Computed values

r2SCAN gives Ge4 Li2 O9 [Pca2_1] a magnetic moment of 0.00 μB per formula unit.
HSE06 gives LiRhHfO4 [Imma] a magnetic moment of 0.00 μB per formula unit.
r2SCAN predicts that Mn3CoSi [P213] (remark: the magnetic order is undecided) has a magnetic moment of 3.43 μB per formula unit.
r²SCAN+U predicts that Na2CuP2O7 [C2/c] has a magnetic moment of 0.00 μB per formula unit.
r²SCANh predicts that I2 K1 Na1 O6 [R3] has a magnetic moment of 0.00 μB per formula unit.
r²SCAN+rVV10 predicts that Cl11 N1 Re2 S2 [C2/c] has a magnetic moment of 0.00 μB per formula unit.
r²SCAN+U predicts that Ga1 Ni2 O7 Sr2 Y1 [Ima2] has a magnetic moment of 0.00 μB per formula unit.
PBEsol predicts that Al2 Cr1 Ir1 O8 [Cmmm] (remark: another spin order may be lower) has a magnetic moment of 2.48 μB per formula unit.
r2SCAN predicts that Mg6Ge2Si [Immm] has a magnetic moment of 0.00 μB per formula unit.
r2SCAN predicts that Ba4 Pd1 Sb2 [I-42d] has a magnetic moment of 0.00 μB per formula unit.
r2SCAN predicts that Cu8 O23 Sr16 [P-1] has a magnetic moment of 0.00 μB per formula unit.
vdW-DF-C09 predicts that Ba1 Fe1 O6 Sb2 [R3] (remark: doubtful: it relaxed to a cell whose proportions differ from the given one's by over 8%; another spin order may be lower) has a magnetic moment of 4.00 μB per formula unit.